Ti2Ru (Cmcm) by rev-vdW-DF2 (remark: doubtful: it includes the strain energy of another functional's geometry) => relative total energy (P4/mmm phase taken as zero) -28.21 meV per atom